AlSb (P42/mnm) (carriers: holes, per-atom: 0.05) was studied in DFT (r2SCAN), where its superconducting temperature with 0.05 holes per atom in r2SCAN equals 0.0 K, its superconducting temperature by anisotropic theory with 0.05 holes per atom in r2SCAN equals 0.0 K, its electron-phonon coupling λ with 0.05 holes per atom in r2SCAN equals 0.30 and its logarithmic mean energy of the phonons that couple with 0.05 holes per atom in r2SCAN equals 13.2 meV.